tetragonal Mn2 Si2 Y1 (I4/mmm, no. 139)
functional: DFT (r2SCAN)
Y-projected ⟨ω_ph⟩: 154 cm-1
Mn-projected ⟨ω_ph⟩: 230 cm-1
Si-projected ⟨ω_ph⟩: 314 cm-1

trigonal Bi4 Te7 V1 (P3̄m1, no. 164)
functional: r2SCAN+rVV10
Bi-projected ⟨ω_ph⟩: 70 cm-1
V-projected ⟨ω_ph⟩: 161 cm-1
Te-projected ⟨ω_ph⟩: 93 cm-1